Simulation summary

SevenNet-0 (machine-learned potential) predicts that Sn3Si5 (R3m) has a cell volume V (hexagonal axes) of 612.8 Å³ and a number of atoms in the cell of 24. PET-MAD-S 1.6 (machine-learned potential) predicts that the thallium copper zirconium selenide Tl2Cu2ZrSe4 (C2/m, #12) has a cell volume V (Z = 2) of 425.4 Å³. DFT (PBEsol) gives intermetallic Fe4Co3Mn (I4/mmm, #139) a cell volume V (16 atoms) of 175.6 Å³ and a volume per atom of 10.97 Å³. r²SCAN+rVV10 gives the rubidium gold telluride RbAuTe (Pmma, #51) a cell volume V (6 atoms) of 212.5 Å³ and a volume per atom of 35.42 Å³. SCAN gives the rubidium lithium mercury telluride RbLiHgTe2 (I-4m2, #119) a cell volume V (Z = 2) of 318.7 Å³. r2SCAN meta-GGA predicts that Fr4K2ICl5 (P-3m1) has a cell volume V of 513.1 Å³ and a number of atoms in the cell of 12. HSE06 hybrid DFT gives the barium aluminum lead oxide BaAl2PbO6 (R-3, #148) a cell volume V (hexagonal axes, 30 atoms) of 441.7 Å³. HSE06 hybrid DFT gives the lead cadmium sulfide Pb5CdS6 (C2/m, #12) a cell volume V of 614.4 Å³ and a number of atoms in the cell of 24.